r2SCAN run on Hf2RuAl3 (R-3m) finished: enthalpy of formation = -0.6 eV per atom